Simulation summary

Task: estimate the r²SCAN+rVV10 result for kesterite AgCuSe4SnZn.
Answer: bulk modulus 62 GPa

Task: estimate the r2SCAN result for Au5Ba5Pt2 (space group C2/m).
Answer: states at the Fermi level 0.51 per eV per atom

Task: estimate the r²SCAN+rVV10 result for the (0001) surface of Tl3ScIn2Se6 (space group P-3m1).
Answer: surface ionization energy 3.9 eV

Task: estimate the r²SCAN with HSE06 band edges result for an O interstitial (O_i) in AgAlO2 (space group Pna21).
Answer: unpaired electrons (charge +1) 1, unpaired electrons (charge -1) 1 and unpaired electrons (charge -2) 0.00

Q: What does r2SCAN give for Se3Zr2 (space group C2/m)?
A: The formation energy is -1.6 eV/atom.

Q: What does r2SCAN give for B2PbS6Sr (space group R-3) (remark: doubtful)?
A: The electron effective mass is 0.64 m_e.

Q: What does r²SCAN+rVV10 give for tetragonal ZnSnAs2(110) covered by cubic ZnSe(110) (remark: not checked against measurements)?
A: The valence offset (film less substrate) is -0.85 eV and the conduction offset (film less substrate) is 0.65 eV.

Task: estimate the BEEF-vdW result for a neutral Ga-on-Cu antisite (Ga_Cu) (site 2 of 2) in Cu6GaIn (space group P-6m2) (vs. pure elements, 24 atoms/cell) (remark: doubtful: it includes the strain energy of another functional's geometry).
Answer: formation energy 0.3 eV

Q: What does LDA give for Mg3O4Zn (space group Cmmm) (remark: doubtful: it includes the strain energy of another functional's geometry)?
A: The formation energy is -2.7 eV/atom.

Task: estimate the r²SCAN+rVV10 result for the hexagonal BaAg5(10-10)/cubic TaN(100) interface.
Answer: work of separation 1.32 J/m², shortest distance across 2.41 Å and contact potential 1.05 eV

Task: estimate the DD-r²SCANH result for Al3PAs2 (space group P3m1) (+1.6% biaxial strain in the (0001) plane).
Answer: theoretical band gap 2.2 eV

Task: estimate the HSE06 result for a Mg–S defect pair (Mg_Si–S_C) in 4H-CSi (remark: shallow levels aren't counted).
Answer: highest stable charge 1 e and lowest stable charge 0 e

Q: What does r2SCAN give for IrLiSn4 (space group I4/mcm)?
A: The resistivity times mean free path along worst axis is 70.5 ×10⁻¹⁶ Ω m².

Task: estimate the r2SCAN result for Ti2CN (space group R-3m).
Answer: volume 10 Å³/atom

Task: estimate the r2SCAN result for the stannite-type CuInSe4Zn2 (0 0 1) surface.
Answer: surface energy 0.6 J/m2

Task: estimate the r2SCAN result for Fe4Si2Zr (space group Pnnm).
Answer: mean phonon frequency (Zr) 146 cm-1, mean phonon frequency (Fe) 224 cm-1 and mean phonon frequency (Si) 325 cm-1

Q: What does r2SCAN give for the ClF5 (1 1 1) surface (space group Cmc21)?
A: The surface energy is 0.0 J/m2.

Q: What does r2SCAN give for GeRh4Sb3 (space group Pm)?
A: The formation energy is -0.5 eV/atom.

Q: What does r2SCAN give for GaNi6Zr (space group P4/mmm)?
A: The states at the Fermi level is 0.53 per eV per atom.

Q: What does r2SCAN give for InPdPtZn (space group F-43m)?
A: The absorption of a small sphere in water (400 to 700 nm) is 35 μm²/μm³ and the absorption of a small sphere in water (700 to 1350 nm) is 2.1 μm²/μm³.

Q: What does DSH give for Li3NbO4 (space group I-42m)?
A: The theoretical band gap is 9.0 eV.

Q: What does r2SCAN give for Ag3As2InO8 (space group C2/m)?
A: The gap slope with pressure is 6.0 meV/GPa, the theoretical gap slope with log volume is -0.58 eV, the theoretical least direct gap slope with log volume is -0.84 eV and the hydrostatic bulk modulus is 96.1 GPa.

Q: What does r2SCAN give for NpOs2Si2 (space group I4/mmm)?
A: The sizes of spin moments (with spin-orbit coupling, Np) is 3.39 μB and the net spin moment (with spin-orbit coupling) is 3.49 μB per formula unit.

Q: What does r2SCAN give for Ni2Sb2ScZr (space group I-42d)?
A: The reflectance (450 nm) is 46 %, the reflectance (550 nm) is 45 %, the reflectance (633 nm) is 42 % and the reflectance (650 nm) is 41 %.

Task: estimate the r²SCAN+rVV10 result for AsLa6Sb5 (space group C2/m).
Answer: electrons per atom (filled shells, La 5d) 1.9, electrons per atom (filled shells, La 4f) 0.2, band centre from the Fermi level (filled shells, La 4f) -1.16 eV, electrons per atom (filled shells, Sb 5s) 1.5, band centre from the Fermi level (filled shells, Sb 5s) -8.42 eV and electrons per atom (filled shells, Sb 5p) 3.8

Task: estimate the HSE06 result for O8Po3Ti (space group Ia-3).
Answer: formation energy -1.5 eV/atom

Q: What does r²SCAN+rVV10 give for GeSe3Sn2 (space group Immm)?
A: The electrons per atom (filled shells, Sn 5s) is 1.9, the band centre from the Fermi level (filled shells, Sn 5s) is -6.40 eV, the electrons per atom (filled shells, Sn 5p) is 1.8, the electrons per atom (filled shells, Ge 4s) is 1.9, the band centre from the Fermi level (filled shells, Ge 4s) is -7.73 eV and the electrons per atom (filled shells, Ge 4p) is 1.9.

Task: estimate the r2SCAN result for HfTiW14 (space group Cmmm).
Answer: nearest neighbours (W–W) 2.70 Å, nearest neighbours (Hf–W) 2.76 Å and nearest neighbours (Ti–W) 2.76 Å

Task: estimate the r²SCAN with HSE06 band edges result for a H-for-O substitution (H_O) in sinoite (N2OSi2) (at the chemical potential limit most favorable to the defect) (remark: further charges may be stable).
Answer: formation energy with Fermi level at valence band top (charge 0) 3.19 eV and formation energy with Fermi level at valence band top (charge -1) 6.80 eV

Task: estimate the r2SCAN result for Ag2CSc2 (space group R-3m).
Answer: interband ε2 (0.5 eV) 37, interband ε2 (0.75 eV) 68, interband ε2 (1 eV) 27, interband ε2 (1.25 eV) 15, interband ε2 (1.5 eV) 10 and interband ε2 (2 eV) 18

Q: What does r²SCAN shifted to the HSE06 gap give for BaNb4O17Ti3 (space group Cmcm)?
A: The onset of direct absorption at 1 per μm is 4.25 eV, the theoretical onset above band gap is 0.41 eV, the onset of direct absorption at 10 per μm is 4.56 eV, the direct absorption at 589 nm is 0.00 per μm and the efficiency of an ideal solar cell 0.5 μm thick by direct absorption is 0.0 %.

Task: estimate the HSE06 result for CuPdIrS4 (space group Imma).
Answer: theoretical band gap 0.0 eV